Compound; Symmetry; Functional; Remark; Result
Mn₃GeTe₄; I4̄2m; r2SCAN; not the ground state; "cell volume V 533.6 Å³; number of formula units Z 2; volume per atom 33.35 Å³"
Ag₂NiSn; Pmmn; SevenNet-0 (machine-learned potential); -; "cell volume V (Z = 2) 137.3 Å³; volume per atom 17.16 Å³"
Mg10Mn2V3O15; Cm; r2SCAN+U; -; "cell volume V 580.8 Å³; number of formula units Z 2"
TaAs₂; C2/m; r2SCAN; -; "cell volume V 216.6 Å³; number of formula units Z 4"
Ba2EuSbO6; Fm-3m; revPBE; -; "cell volume V (Z = 4) 648.0 Å³; volume per atom 16.20 Å³"
WFe₂; P6₃/mmc; PET-OMat-S (machine-learned potential); -; "cell volume V (12 atoms) 146.0 Å³; volume per atom 12.17 Å³"
A15 Ta; -; AM05; -; "cell volume V 144.6 Å³; number of atoms in the cell 8; volume per atom 18.07 Å³"
RuGe; Pm-3m; PBEsol; -; "cell volume V 27.02 Å³; number of atoms in the cell 2; volume per atom 13.51 Å³"
rock-salt LaTe; -; PBEsol; -; cell volume V (Z = 4) 260.9 Å³
ScZnNiIn; F-43m; PBEsol; -; cell volume V (16 atoms) 254.0 Å³
WFe₂B₄; Immm; PBEsol; -; "cell volume V 113.9 Å³; number of atoms in the cell 14"
Ta₄Nb₂N₃; C2/m; PBEsol; -; cell volume V (Z = 2) 236.1 Å³
MnVO₃; Cc; r2SCAN; -; "cell volume V 203.6 Å³; number of atoms in the cell 20"
CaLuCuZn₃As₄; P3m1; r2SCAN; -; cell volume V (Z = 1) 198.5 Å³
MgGdFe₄; F4̄3m; PET-OMat-S (machine-learned potential); not the ground state; cell volume V (Z = 4) 360.7 Å³
La₁₀OSe₁₄; I4₁/acd; HSE06; -; cell volume V (200 atoms) 5360 Å³
AgPbF₆; P1̄; LDA; doubtful: it relaxed to a cell whose proportions differ from the given one's by over 8%; "cell volume V 110.3 Å³; number of formula units Z 1"
AlSnF₇; Cmcm; r2SCAN; -; "cell volume V 436.7 Å³; number of atoms in the cell 36"
CsSrAsSe4; Pnma; r2SCAN+rVV10; -; "cell volume V (Z = 4) 913.6 Å³; volume per atom 32.63 Å³"
Mo₂Os₂N; P6₃/mmc; vdW-DF-cx; -; "cell volume V 126.5 Å³; number of formula units Z 2"
Heusler MnCo₂Ge; -; r2SCAN; -; "cell volume V 185.0 Å³; number of formula units Z 4; volume per atom 11.56 Å³"
Pb3OSeS; P21/m; r2SCAN+rVV10; -; "cell volume V 297.5 Å³; number of atoms in the cell 12"
MgZnGeS₄; Imma; PBEsol; -; "cell volume V 541.8 Å³; number of atoms in the cell 28; volume per atom 19.35 Å³"
WPt₃; P6₃/mmc; LDA; -; cell volume V (8 atoms) 118.6 Å³
CuScCl4; P2/m; PET-OMAD-S+D3(BJ) (machine-learned potential); -; cell volume V (Z = 1) 121.9 Å³
RbKTa2O6; Cm; PBE0; -; "cell volume V 259.0 Å³; number of formula units Z 2; volume per atom 12.95 Å³"
LiOCN; Cm; PBE; -; "cell volume V 103.2 Å³; number of atoms in the cell 8"
CsCl-type RuSi; -; BLYP; -; "cell volume V 26.95 Å³; number of atoms in the cell 2"
La2Sn2O7; P21/c; r2SCAN; -; "cell volume V (22 atoms) 381.3 Å³; volume per atom 17.33 Å³"
TiAlN₂; P4/nmm; CHGNet 0.3.0 (machine-learned potential); -; cell volume V (Z = 2) 72.65 Å³
FePd; R-3m; EAM (force field); -; cell volume V (hexagonal axes, 6 atoms) 79.69 Å³
Ti₃Cu₄; I4/mmm; HISS; -; "cell volume V 193.2 Å³; number of formula units Z 2; volume per atom 13.80 Å³"